First-principles data

Formula, Symmetry, Theory, Remark, Result
TiP2S8, P-4n2, r2SCAN+rVV10, -, volume 24.0 Å³/atom
"tetragonal AgInS₂(110)/tetragonal AlInP₂(100) [zincblende (110)] interface, coincidence cell 3", -, r2SCAN+rVV10 with HSE06 band edges, this method missed its lab check, valence offset (film less substrate) -0.28 eV; conduction offset (film less substrate) -1.02 eV